formula	space group	method	remark	result
hexagonal AlTi4AsN2	P-6m2, No. 187	AM05	-	volume of the unit cell (8 atoms) 101.9 Å³
hexagonal Ba4OF6	P63mc, No. 186	HSE06	-	volume of the unit cell (22 atoms) 450.3 Å³
CsBaMnCrN4	Pbcm	r2SCAN	-	volume of the unit cell (32 atoms) 558.4 Å³; volume per atom 17.45 Å³
tetragonal Pb2Mn	I4/mcm, No. 140	MACE-MPA-0 (machine-learned potential)	not the ground state	volume of the unit cell 294.0 Å³; number of formula units Z 4
rhombohedral LaKO2	R-3m, No. 166	PET-OMat-S (machine-learned potential)	-	volume of the unit cell (hexagonal axes, Z = 3) 227.8 Å³
cubic mercury peroxide	Pa-3, No. 205	PBEsol	-	volume of the unit cell (12 atoms) 165.2 Å³
hexagonal Ni2LiSbTe2	P63/mmc, No. 194	r2SCAN	-	volume of the unit cell (12 atoms) 240.7 Å³
monoclinic Ge3S5	C2/m, No. 12	r2SCAN+rVV10	-	volume of the unit cell 2306 Å³; number of atoms in the cell 96; volume per atom 24.02 Å³
hexagonal cesium magnesium tribromide	P63/mmc, No. 194	r2SCAN+rVV10	-	volume of the unit cell (Z = 2) 318.3 Å³
monoclinic SnPbSSe	Cm, No. 8	MACE-MPA-0 (machine-learned potential)	-	volume of the unit cell (Z = 4) 456.2 Å³
triclinic C6H10ClNPbS2	P-1, No. 2	PET-OMAD-S+D3(BJ) (machine-learned potential)	-	volume of the unit cell (Z = 2) 451.4 Å³
monoclinic Al2B4N5Sb	Cm, No. 8	rev-vdW-DF2	doubtful: the cells may differ in a second way, such as a distortion that only some of them made, so their differences needn't come from the stated change	volume of the unit cell 238.8 Å³; number of formula units Z 2
hexagonal Nb2CP	P63/mmc, No. 194	r2SCAN	-	volume of the unit cell 109.3 Å³; number of formula units Z 2; volume per atom 13.66 Å³
K4LiTlO4	I222	r2SCAN	-	volume of the unit cell (Z = 2) 358.0 Å³
monoclinic Ga2CdSe2Te2	C2, No. 5	PBEsol	-	volume of the unit cell (14 atoms) 397.0 Å³
tetragonal CdPdTi4	P4/mmm, No. 123	r2SCAN	-	volume of the unit cell (Z = 1) 102.5 Å³
rhombohedral yttrium(III) iodide	R-3, No. 148	r2SCAN+rVV10	-	volume of the unit cell (hexagonal axes, Z = 6) 1012 Å³; volume per atom 42.17 Å³
orthorhombic AgKO2	Cmcm, No. 63	SevenNet-l3i5 (machine-learned potential)	-	volume of the unit cell 322.4 Å³; number of formula units Z 4; volume per atom 20.15 Å³
monoclinic Ag3SeAt	P21, No. 4	r2SCAN+rVV10	-	volume of the unit cell 251.5 Å³; number of atoms in the cell 10
half-Heusler NiTiSb	-	PBE	-	volume of the unit cell (Z = 4) 210.8 Å³
monoclinic Sc3AsTe2	C2/m, No. 12	r2SCAN+rVV10	-	volume of the unit cell 565.2 Å³; number of formula units Z 4
triclinic As4OS3·H2O	P1, No. 1	r2SCAN+rVV10	-	volume of the unit cell 215.7 Å³; number of formula units Z 1; volume per atom 19.61 Å³
Rb6TeO6	R-3	r2SCAN	-	volume of the unit cell (hexagonal axes, 39 atoms) 801.8 Å³
tetragonal AuLaLiGe2	I-4m2, No. 119	r2SCAN	-	volume of the unit cell 200.3 Å³; number of formula units Z 2
Mo2SSe3	P-3m1	GFN1-xTB (tight binding)	doubtful: it relaxed to a cell whose proportions differ from the given one's by over 8%	volume of the unit cell 236.2 Å³; number of formula units Z 2
Ca2AgSbO6	P21/m	r2SCAN	-	volume of the unit cell (Z = 2) 255.6 Å³; volume per atom 12.78 Å³
hexagonal Ru3Mo	P63/mmc, No. 194	r2SCAN+D3(BJ)-ATM	-	volume of the unit cell 111.1 Å³; number of formula units Z 2
rhombohedral Y2GeBr2	R-3m, No. 166	HSE06+D3(BJ)	-	volume of the unit cell (hexagonal axes, 15 atoms) 413.3 Å³
hexagonal Au2CoZr6	P-62m, No. 189	r2SCAN	-	volume of the unit cell 181.9 Å³; number of atoms in the cell 9; volume per atom 20.21 Å³
trigonal AlVC2	P3m1, No. 156	r2SCAN	-	volume of the unit cell (4 atoms) 43.57 Å³
monoclinic SnIr2Ge	P21/c, No. 14	r2SCAN	-	volume of the unit cell (16 atoms) 275.2 Å³; volume per atom 17.20 Å³
trigonal Hg3SeTe2	P3m1, No. 156	Stillinger-Weber (force field)	-	volume of the unit cell 190.6 Å³; number of atoms in the cell 6